First-principles data

## ZnInPS (space group R3m)
HSE06 + spin-orbit coupling results
thermoelectric power of the undoped crystal at 900 K: -490 μV/K

## CaCuScSeS₂ (space group #63)
r2SCAN + spin-orbit coupling results
remark: The undoped crystal's own electrons and holes change the coefficient by 10 μV/K or more up to 10¹⁸ per cm³ at 900 K, and the second set's often at heavier doping and lower temperature too. Those values hang on the gap, and on giving electrons and holes the same relaxation time. r2SCAN usually makes a gap too narrow. HSE06 gives these bands a gap of 1.64 eV
thermoelectric power of the undoped crystal at 600 K: 17 μV/K